First-principles data

## cubic Y2O3, sodium at the yttrium position (Na_Y) (site 1 of 2), 1/16 substitution
r2SCAN results
substitution energy: 9.88 eV

## rhombohedral KLi6IrO6 (R-3m)
r2SCAN results
mean Bader basin volume (K): 17.4 Å³
mean Bader basin volume (Li): 2.9 Å³
mean Bader basin volume (Ir): 11.7 Å³
mean Bader basin volume (O): 15.1 Å³

## tetragonal PdNiGe (P4/nmm), uniaxial strain ∥ [110]: +1.5%, transverse dimensions constant
PET-OMat-S (machine-learned potential) results
lowest optical phonon at the zone centre (negative if imaginary): 89.25 cm⁻¹

## monoclinic MgFe3(P2O7)2 (P2_1/c)
r2SCAN+U results
energy above hull: 48 meV/atom
density: 3.74 g/cm³